Calculated properties

[r2SCAN meta-GGA] rhombohedral Gd2O3 (gadolinium(III) oxide) [R-3m]: net moment per formula unit = 0.00 μB
[r²SCAN+U] tetragonal NaTl4Np3O12 [I4/mmm]: net magnetic moment = 0.00 μB/formula unit
[r2SCAN meta-GGA] Zr2FeZn [Cmmm]: magnetic moment = 0.41 μB per formula unit
[r2SCAN meta-GGA] trigonal CaMn2F6 [P-31m] (remark: the magnetic order is undecided): net magnetic moment = 10.00 μB per formula unit
[rVV10] V2GeC [P63/mmc]: total spin moment = 0.00 μB per formula unit
[PBEsol+SOC] hexagonal FeCoGa [P63/mmc]: magnetic moment = 3.15 μB/formula unit
[r2SCAN meta-GGA] orthorhombic In5Bi2Te [Fmm2]: magnetic moment = 0.00 μB per formula unit
[r2SCAN meta-GGA] trigonal Si8C7ONH [P3m1]: total magnetic moment per formula unit = 0.00 μB